compound	symmetry	functional	result
trigonal ordered ZrS1.5Se0.5	P3m1, No. 156	PET-OMat-S+D3(BJ) (machine-learned potential)	cell volume (6 atoms) 134.9 Å³
rhombohedral TaInO2 (tantalum indium oxide)	R-3m, No. 166	HSE06	unit-cell volume (hexagonal axes) 176.1 Å³; number of atoms in the cell 12; volume per atom 14.68 Å³
Cu8Sn	I4/mmm	SevenNet-l3i5 (machine-learned potential)	unit cell volume 234.1 Å³; number of atoms in the cell 18
zircon-type LuVO4	I41/amd, No. 141	PBEsol	cell volume (Z = 4) 303.1 Å³; volume per atom 12.63 Å³
Na7Cd5	C2/m	r2SCAN+rVV10	unit-cell volume 643.9 Å³; number of formula units Z 2
rhombohedral Sn2GeSe6	R-3, No. 148	HSE06+D3(BJ)	conventional cell volume (hexagonal axes, Z = 3) 636.1 Å³; volume per atom 23.56 Å³
monoclinic ZnCdSeTe	Cm, No. 8	Stillinger-Weber (force field)	cell volume 672.5 Å³; number of atoms in the cell 24
CoPt2Ni	Pmmm	PET-OMat-S (machine-learned potential)	cell volume V (Z = 1) 53.50 Å³
hexagonal Hf-Ti-Al compound HfTiAl6	P-6m2, No. 187	HSE06	conventional cell volume 131.0 Å³; number of formula units Z 1
monoclinic Cd3IBr5	Cm, No. 8	HSE06+D3	volume of the unit cell 528.7 Å³; number of atoms in the cell 18; volume per atom 29.37 Å³
In3Al2P4Sb	R3m	r2SCAN	volume of the unit cell (hexagonal axes) 756.4 Å³; number of atoms in the cell 30
hexagonal VN (vanadium nitride)	P63/mmc, No. 194	PW91	cell volume V (4 atoms) 34.53 Å³